Simulation summary

- Na$_2$Fe$_2$OTe$_2$ (I4/mmm): CHGNet 0.3.0 (machine-learned potential) lowest optical-branch frequency at the BZ center (negative for an imaginary mode) 65.67 cm^-1
- AlBi2Ti4 (#140): DFT (r2SCAN) volume dependence of the magnetic moment, ∂ln m/∂ln V 0.81, bulk modulus under hydrostatic loading 82.8 GPa
- monolayer MoSi$_2$N$_4$ contacted by yttrium (0001): r2SCAN+rVV10 unrelaxed W$_{sep}$ 0.773 J m-2, height of the monolayer above the substrate surface 2.509 Å, WF of the contact 3.168 eV, sheet-induced vacuum level shift 0.132 eV
- Cd$_2$SiO$_4$ (I4/mmm): DFT (r2SCAN) single-crystal elastic constant C33 283.2 GPa, single-crystal elastic constant C44 79.80 GPa, Poisson's ratio (Hill) 0.322, polycrystalline longitudinal sound velocity 6.615 km s⁻¹, transverse sound velocity v$_t$ of the polycrystalline aggregate 3.390 km s⁻¹, Debye temperature Θ$_D$ from the average sound velocity 516.1 K
- Zr$_3$Ir$_2$Sn$_3$ (P$\bar{6}$2m): DFT (r2SCAN) unscreened Drude ħω_p 3.59 eV, smallest eigenvalue of the unscreened plasma frequency tensor 3.52 eV, first (lowest) plasmon energy 15.55 eV, solar absorptance α$_s$ (opaque) 41 %, T$_{lum}$ (film thickness 10 nm) 20 %, spectral extent of optical hyperbolicity 0.00 eV
- La$_3$NSe$_3$ (C2/m): r2SCAN + SOC valence-band spin splitting 0.00 meV, VB spin-splitting coefficient α 0.00 eV Å, spin-splitting energy ΔE (CB) 0.00 meV, linear spin-splitting coefficient of the conduction band 0.00 eV Å
- TlUTiTe5 (Pmma): hybrid DFT (HSE06) calculated E$_{gap}$ 0.0 eV
- Ba$_2$Zn$_4$Ge$_3$Bi (P$\bar{4}$m2): DFT (r2SCAN) absolute value of the nuclear quadrupole coupling constant of bismuth 592 MHz, highest-frequency Bi NQR line 98.7 MHz
- Al$_4$NP$_2$As (P$\bar{4}$m2): DFT-LDA (remark: doubtful) hole effective mass m$_h$* harmonically averaged over directions 0.306 mₑ
- TaMo6 (C2/m): DFT (r2SCAN) mean atomic volume 16 Å³/atom
- C$_{16}$H$_{16}$N$_2$ (P2$_1$/c): r2SCAN+rVV10 mean net atomic charge of C from Bader analysis 0.05 e, mean net atomic charge of H from Bader analysis 0.05 e, mean net atomic charge of N from Bader analysis -0.83 e
- Ba$_3$Sr$_2$N$_2$S$_2$ (Cm): hybrid DFT (HSE06) calculated E$_{gap}$ 1.5 eV